Computed values

Sr2Rh2Ge in C2/c was studied in DFT-r2SCAN, where its Ge-site V_zz equals -6.68 ×10²¹ V/m², its η_Q(Ge) equals 0.92, its absolute value of eQV_zz/h at the germanium nucleus equals 31.7 MHz and its highest pure quadrupole resonance frequency of germanium equals 4.89 MHz.

Within r2SCAN+rVV10 shifted to the HSE06 gap, CaMg2BiP in P3m1 is found to have a calculated blueshift of the absorption onset from the bandgap of 0.63 eV, a direct absorption edge (α = 10 μm⁻¹) of 2.21 eV, an α_direct at λ = 589 nm of 2.5 per μm and a photovoltaic efficiency limit of a 0.5 μm film from direct optical transitions of 18.7 %.